{"compound": "Sc4MgIn5", "space_group": "P4/mmm", "method": "r2SCAN", "mean Bader charge (Sc) [e]": 1.24, "mean Bader charge (Mg) [e]": 1.49, "mean Bader charge (In) [e]": -1.29}
{"compound": "Y4AuGa12", "space_group": "Im-3m", "method": "r2SCAN", "interband ε2 (0.5 eV)": 110, "interband ε2 (0.75 eV)": 70, "interband ε2 (1 eV)": 59, "interband ε2 (1.25 eV)": 46, "interband ε2 (1.5 eV)": 39, "interband ε2 (2 eV)": 31}
{"compound": "RaLaMgRuO6", "space_group": "I-4", "method": "r2SCAN", "field gradient Vzz (Mg) [×10²¹ V/m²]": 0.20, "field gradient's asymmetry (Mg)": 0.30, "quadrupole coupling size (Mg) [MHz]": 0.962, "highest NQR line (Mg) [MHz]": 0.284, "field gradient Vzz (Ru) [×10²¹ V/m²]": -0.77, "field gradient's asymmetry (Ru)": 0.12}
{"compound": "Mg3IrGa3Ge2", "space_group": "P-62m", "method": "r2SCAN", "plasma frequency [eV]": 5.42, "rms Fermi velocity [×10⁵ m/s]": 7.16, "resistivity times mean free path [×10⁻¹⁶ Ω m²]": 12.9, "lowest plasma frequency [eV]": 5.10, "highest plasma frequency [eV]": 6.02, "resistivity times mean free path along best axis [×10⁻¹⁶ Ω m²]": 11.0}
{"compound": "Cs2CaCdBi2", "space_group": "P-4m2", "method": "r²SCAN+rVV10", "distance to the next valence band [eV]": 0.00}
{"compound": "CsBF4", "space_group": "Pnma", "method": "r2SCAN", "theoretical least direct gap [eV]": 8.75}
{"compound": "Gd2CoSiI2", "space_group": "P3m1", "method": "r²SCAN+rVV10", "plasma frequency [eV]": 2.06, "rms Fermi velocity [×10⁵ m/s]": 3.93, "resistivity times mean free path [×10⁻¹⁶ Ω m²]": 49.3, "lowest plasma frequency [eV]": 0.09, "highest plasma frequency [eV]": 2.52, "resistivity times mean free path along best axis [×10⁻¹⁶ Ω m²]": 32.9}
{"compound": "ZrCuZn3", "space_group": "P21/m", "method": "r2SCAN", "absorption of a small sphere in water (400 to 700 nm) [μm²/μm³]": 16, "absorption of a small sphere in water (700 to 1350 nm) [μm²/μm³]": 5.2}
{"compound": "Hf2TiC2", "space_group": "Pmmn", "method": "r2SCAN", "sizes of spin moments (with spin-orbit coupling, Ti) [μB]": 0.27}
{"compound": "Ca2VPt4Ge3", "space_group": "P-4m2", "method": "r2SCAN", "electrons per atom (filled shells, V 3d)": 3.9, "band centre from the Fermi level (filled shells, V 3d) [eV]": -1.85, "electrons per atom (filled shells, Pt 5d)": 9.0, "band centre from the Fermi level (filled shells, Pt 5d) [eV]": -4.06, "electrons per atom (filled shells, Ge 4s)": 1.5, "band centre from the Fermi level (filled shells, Ge 4s) [eV]": -9.38}
{"compound": "Ti2CoNi5", "space_group": "Pbam", "method": "r2SCAN", "formation energy [eV per atom]": -0.40}
{"compound": "C6H2B2Cl2S4", "space_group": "P-1", "method": "r²SCAN+D3(BJ)", "volume [Å³ per atom]": 17.8}
{"compound": "Li7TaO6", "space_group": "R3", "method": "r2SCAN", "remark": "signs depend on the cell's orientation", "Pockels coefficient (r22) [pm/V]": 0.83, "Pockels coefficient (r33) [pm/V]": 0.55, "Pockels coefficient (r51) [pm/V]": 0.26, "Pockels coefficient (r11) [pm/V]": 0.21, "Pockels coefficient (r41) [pm/V]": -0.18, "Pockels coefficient (r13) [pm/V]": -0.16}
{"compound": "trigonal magnesium bismuthide", "measured": "Mg3Bi2 (amorphous): optical gap = 0.26 eV (film, 85 K, as deposited, unannealed, optical absorption)", "method": "HSE06", "remark": "without spin-orbit coupling", "theoretical band gap [eV]": 0.24}
{"compound": "Mg2BeZn2Te5", "space_group": "I-4m2", "system": "-2.4% uniaxial strain along [110]", "method": "r2SCAN", "volume [Å³ per atom]": 29.1}
{"compound": "As2S2Se", "space_group": "R3m", "method": "rev-vdW-DF2", "elastic constant C33 [GPa]": 39.89, "elastic constant C44 [GPa]": 19.60, "Poisson's ratio (Hill average)": 0.230}
{"compound": "Cr5B6", "space_group": "Cmmm", "method": "r2SCAN", "electrons per atom (filled shells, Cr 3d)": 5.1, "band centre from the Fermi level (filled shells, Cr 3d) [eV]": -2.94, "electrons per atom (filled shells, B 2p)": 2.5, "band centre from the Fermi level (filled shells, B 2p) [eV]": -5.67}
{"compound": "CePaC2(10-14) slab", "space_group": "R-3m", "method": "r2SCAN", "adsorption energy of whole N2 in r2SCAN [eV]": -0.92}
{"compound": "yttrium scandate", "space_group": "Pnma", "measured": "density = 4.931 g/cm³ (perovskite, from unit-cell volume)", "method": "r2SCAN", "density [g/cm³]": 4.93, "energy above competing phases [meV/atom]": 15, "cohesive energy [eV/atom]": 7.19}
{"compound": "La2Cu2O2TeS", "space_group": "P4mm", "system": "vacant La site (Va_La), site 1a at 0 0 0, in the growth that favours it most", "method": "r²SCAN with HSE06 band edges", "remark": "further charges may be stable", "formation energy with Fermi level at valence band top (charge -3) [eV]": 3.64}
{"compound": "vanadium borate", "space_group": "R-3c", "system": "temperature: 300, grain: 50", "method": "Boltzmann equation in PET-OMat, on a structure that the potential relaxed and DFT didn't", "mean lattice thermal conductivity at 300 K by the Boltzmann equation in a learned potential [W/(m K)]": 30.92, "lattice thermal conductivity in its best direction at 300 K by the Boltzmann equation in a learned potential [W/(m K)]": 31.77, "lattice thermal conductivity in its worst direction at 300 K by the Boltzmann equation in a learned potential [W/(m K)]": 29.24, "ratio of the best direction's lattice thermal conductivity to the worst's at 300 K by the Boltzmann equation in a learned potential": 1.09, "mean lattice thermal conductivity with one isotope of each element at 300 K by the Boltzmann equation in a learned potential [W/(m K)]": 31.20, "mean width of the phonons, as a share of their frequency, at 300 K by the Boltzmann equation in a learned potential [%]": 0.64}
{"compound": "Sr2Al3Ge", "space_group": "P-6m2", "method": "r2SCAN", "shear modulus [GPa]": 32.2, "Young's modulus [GPa]": 78.3, "Poisson ratio": 0.22, "density [g/cm³]": 3.38, "hydrostatic bulk modulus [GPa]": 44.3, "universal anisotropy index": 0.21}
{"compound": "InSnTe2", "space_group": "R-3m", "method": "r²SCAN+rVV10", "magnetic moment [μB per atom]": 0.00}
{"compound": "amorphous Zr10.5Ti10.1Sr8.3Si7.2O63.9", "method": "r²SCAN+rVV10", "remark": "a learned potential made the glass; this method failed its lab check; its conductivities tend to be low", "Allen-Feldman thermal conductivity at 300 K [W/(m K)]": 0.789, "thermal diffusivity at 300 K [mm²/s]": 0.353}